DFT results

[r²SCAN] orthorhombic RbMgAlF6 (space group No. 74): rubidium p-band centre (occupied states only) = -7.18 eV, energy gap from the top of the Rb p band up to the bottom of the F p band = 3.25 eV
[r²SCAN] cubic Rb2SiF6 (space group No. 225): rubidium p-band centre (occupied states only) = -6.42 eV, energy gap from the top of the Rb p band up to the bottom of the F p band = 1.90 eV
[r²SCAN] Rb2AlF5 (space group P4/mmm): rubidium p-band centre (occupied states only) = -6.85 eV
[r²SCAN] cubic Rb2MgZnF6 (space group No. 225): rubidium p-band centre (occupied states only) = -6.71 eV
[r²SCAN] monoclinic Rb3LuF6 (space group No. 14): rubidium p-band centre (occupied states only) = -7.87 eV, energy gap from the top of the Rb p band up to the bottom of the F p band = 5.02 eV